DFT results

Formula; Symmetry; Method; Sommerfeld parameter γ [mJ/(mol K²)]
tetragonal TiCo5Ni4; P4/mmm; PBEsol+DMFT; 266.7